Simulation summary

According to r2SCAN meta-GGA, Ti2NbAl3 in Cmmm has a plasma frequency of 4.81 eV, a rms Fermi velocity of 4.93 ×10⁵ m/s, a resistivity times mean free path of 10.9 ×10⁻¹⁶ Ω m², a lowest plasma frequency of 4.52 eV, a highest plasma frequency of 5.19 eV and a resistivity times mean free path along best axis of 9.89 ×10⁻¹⁶ Ω m². At the r2SCAN+U+rVV10 level, MnFeBr4 in C2/m shows a site moments (Mn) of 4.55 μB and a site moments (Fe) of -3.65 μB.